{"compound": "Zn2Si2AsP3", "space_group": "C2", "system": "V_Si center", "method": "r2SCAN with HSE06 band edges", "remark": "further charges may be stable", "luminescence band width at 300 K for capture of an electron by the defect with charge +1 [eV]": 0.38}
{"compound": "beta-silver aluminate", "system": "Mn_Al center", "method": "r2SCAN with HSE06 band edges", "remark": "further charges may be stable", "PL band width W(300 K) for hole capture by the 0 state [eV]": 0.52}
{"compound": "Ba4Zr3O10", "space_group": "I4/mmm", "system": "Zr_i center", "method": "r2SCAN with HSE06 band edges", "PL band width W(300 K) for hole capture by the +3 state [eV]": 0.70}
{"compound": "monoclinic hafnium oxide", "space_group": "P2_1/c", "system": "S_O center, site 4e at 0.43 0.17 0.66", "method": "r2SCAN with HSE06 band edges", "remark": "further charges may be stable", "luminescence band width at 300 K for capture of an electron by the defect with charge +2 [eV]": 0.90}
{"compound": "cubic scandium oxide", "system": "N_O center", "method": "HSE06", "remark": "further charges may be stable", "luminescence band width at 300 K for capture of an electron by the defect with charge 0 [eV]": 0.68}
{"compound": "magnesium oxide (MgO)", "system": "Ni_i center", "method": "DD-RSH-CAM", "luminescence band width at 300 K for capture of an electron by the defect with charge +2 [eV]": 0.88}
{"compound": "BaNdGaO4", "space_group": "P212121", "system": "Mg on Ga's site", "method": "r2SCAN with HSE06 band edges", "luminescence band width at 300 K for capture of an electron by the defect with charge 0 [eV]": 0.69}
{"compound": "barium digermanate (BaGe2O5)", "space_group": "Cmce", "system": "K_Ba center", "method": "r2SCAN with HSE06 band edges", "remark": "further charges may be stable", "luminescence band width at 300 K for capture of an electron by the defect with charge 0 [eV]": 0.70}
{"compound": "Bi3Al5O12", "space_group": "Ia-3d", "system": "Bi on Al's site, site 16a at 0 0 0", "method": "r2SCAN with HSE06 band edges", "remark": "further charges may be stable", "luminescence band width at 300 K for capture of an electron by the defect with charge +2 [eV]": 0.81}
{"compound": "strontium thioaluminate (SrAl2S4)", "space_group": "Fddd", "system": "F_S center, site 32h at 0.01 0.35 0.5", "method": "r2SCAN with HSE06 band edges", "PL band width W(300 K) for hole capture by the -1 state [eV]": 0.71}
{"compound": "yttrium carbodiimide (Y2(CN2)3)", "space_group": "R-3c", "system": "Cu_i center", "method": "r2SCAN with HSE06 band edges", "remark": "further charges may be stable", "PL band width W(300 K) for hole capture by the -1 state [eV]": 0.66}
{"compound": "rocksalt magnesium sulfide", "system": "V_Mg center", "method": "r2SCAN with HSE06 band edges", "luminescence band width at 300 K for capture of an electron by the defect with charge -1 [eV]": 0.45}
{"compound": "Tm6UO12", "space_group": "R-3", "system": "Zr_Tm center", "method": "r2SCAN with HSE06 band edges", "remark": "further charges may be stable; Its formation energy is below zero at every Fermi level, so either the crystal takes up this defect in bulk, or a competing phase that would limit it isn't listed", "PL band width W(300 K) for hole capture by the 0 state [eV]": 0.56}
{"compound": "hexagonal boron nitride", "system": "S_N center", "method": "r2SCAN+rVV10 with HSE06 band edges", "remark": "The perfect crystal gains by a distortion that a defect or a carrier set off in another calculation, so it is probably unstable at 0 K, and these numbers are for the undistorted form", "PL band width W(300 K) for hole capture by the 0 state [eV]": 0.54}